Simulation summary

Crystal  Space group  Theory  Calculated band gap [eV]
perovskite KZnF3  Pm-3m, cubic  HSE06@PBE  6.3